Compound, Symmetry, System, observed, Method, Remark, Result
tetragonal WSc2O6, "P42/mnm, no. 136", -, -, r2SCAN meta-GGA, -, Fröhlich-model mass m* of valence-band holes 2.1 m_e; electron effective mass in the Fröhlich model 2.4 m_e
monoclinic C10H14CrN2NaO8, "C2/c, no. 15", -, -, r2SCAN+rVV10, -, E_f -0.7 eV atom⁻¹
Co(100) (Fm-3m)/Bi2SiO5(100) (Cmc21), -, -, -, r2SCAN+rVV10 with HSE06 band edges, this method failed a lab check: a barrier's change between two metals on one substrate, barrier height ΦBp 2.41 eV
low-pressure magnesium boron nitride, -, "+3% uniaxial strain along [1-100], other dimensions held", -, DFT (PBEsol), without LO-TO splitting, maximum zone-center phonon frequency (no LO-TO splitting) 1792 cm-1
LaRu2Sb2, I4/mmm, -, -, r2SCAN meta-GGA, -, E_f -0.6 eV atom⁻¹
orthorhombic Sn2PbTe3, "Immm, no. 71", "(010) surface, 15.9 Å film", -, HSE06 hybrid DFT, -, surface energy 0.2 J/m^2
orthorhombic GaZrGe, "Cmcm, no. 63", -, -, r2SCAN meta-GGA, -, average Bader charge of Zr 1.38 e; average Bader charge of Ga -0.39 e; average Bader charge of Ge -0.99 e
tetragonal Pt3FeLa2As4, "P-4m2, no. 115", -, -, r2SCAN meta-GGA, -, Fermi-level DOS including spin-orbit effects 0.46 per eV per atom
rhombohedral AlGaS3, "R32, no. 155", -, -, DFT (PBEsol), -, electron band mass 0.45 m_e
tetragonal Al8NP7, "P-4m2, no. 115", -, -, PET-MAD-S 1.6 (machine-learned potential), -, lowest Γ-point phonon frequency excluding acoustic modes (imaginary reported as negative) 136.1 cm-1; Tr(κL)/3 at 300 K 58.39 W m-1 K-1; phonon thermal conductivity κph in the plane normal to c at 300 K 58.84 W m-1 K-1; c-axis κ_lat at 300 K 57.50 W m-1 K-1; isotropic average of the lattice thermal conductivity tensor at 300 K in the absence of isotopic disorder 58.39 W m-1 K-1
NbVPd, P-1, -, -, r2SCAN meta-GGA, -, small-sphere absorption in water over the 400–700 nm range 11 μm²/μm³; small-sphere absorption in water over the 700–1350 nm range 3.5 μm²/μm³
monoclinic EuNaPS4, "P21/m, no. 11", -, -, r2SCAN shifted to the HSE06 gap, -, n(0) 2.09; high-frequency dielectric constant 4.39; index of refraction at 589 nm 2.26; long-wavelength birefringence 0.084; birefringence Δn at 589 nm 0.151; direct absorption edge (α = 1 μm⁻¹) 2.20 eV
full-Heusler AlMnIr2, -, -, -, r2SCAN meta-GGA, -, modulus of rigidity 111 GPa; modulus of elasticity 287 GPa; Poisson's ratio σ 0.30; ρ 14.1 g/cc; bulk modulus under hydrostatic loading 237 GPa; universal elastic anisotropy index 0.75
tetragonal copper indium telluride, "P-4m2, no. 115", temperature: 300, "CuInTe2 (chalcopyrite, I-42d): thermal conductivity 4.9 W/(m K) (300 K)", "Boltzmann equation in PET-MAD, on a structure that the potential relaxed and DFT didn't", -, "MLIP-BTE ⟨κ_lat⟩ at 300 K 9.71 W m-1 K-1; MLIP-BTE lattice thermal conductivity κL in the best-conducting direction at 300 K 10.31 W m-1 K-1; Boltzmann-transport lattice thermal conductivity κl along the poorest-conducting direction at 300 K from a machine-learned force field 8.50 W m-1 K-1; κL anisotropy (max/min) at 300 K from the phonon BTE with an ML potential 1.21; isotropic average of κl at 300 K in the absence of isotopic disorder (MLFF-based Boltzmann transport calculation) 9.85 W m-1 K-1; mean relative phonon linewidth at 300 K (BTE, machine-learning potential) 1.39 %"
tetragonal ZnIrBa2N, "P4/mmm, no. 123", -1% uniaxial strain along [110], -, DFT (PBEsol), -, "near-Fermi-level density of states (DOS, window half-width ≈ 0.2 eV) 0.442 states/eV per atom; elastic strain energy 0.220 meV/atom; uniaxial stress σ (positive in tension) -0.279 GPa"
hexagonal ZnRh2Y3Mg3, "P-62m, no. 189", "(10-10) surface, 19.2 Å film", -, DFT (PBEsol), -, "near-Fermi-level density of states (DOS, window half-width ≈ 0.2 eV) 0.687 states/eV per atom"